DFT results

compound & symmetry & theory & remark & result \\
\hline
γ-manganese(III) oxide hydroxide & P2_1/c & r2SCAN+U & - & spin polarisation of a current along its best direction 0.00 %; largest altermagnetic splitting 0.00 eV; mean altermagnetic splitting 0.000 eV; lead of the best altermagnetic order over the best other -43.3 meV per magnetic atom \\
BiGdO3 & R-3 & DFT (r2SCAN) & not an altermagnet & spin polarisation of a current along its best direction 0.00 %; largest altermagnetic splitting 0.00 eV; mean altermagnetic splitting 0.000 eV \\
MnAsO4 (manganese(III) arsenate) & P2_1/c & r2SCAN+U & not an altermagnet & spin polarisation of a current along its best direction 0.00 %; largest altermagnetic splitting 0.00 eV; mean altermagnetic splitting 0.000 eV \\